DFT results

Crystal	Symmetry	Theory	Volume-normalized absorption cross section of a small nanosphere in water (400–700 nm) [μm²/μm³]	Volume-normalized absorption cross section of a small nanosphere in water (700–1350 nm) [μm²/μm³]
BiRh$_{2}$Se$_{2}$	P2$_{1}$/m	r2SCAN meta-GGA	15	5.1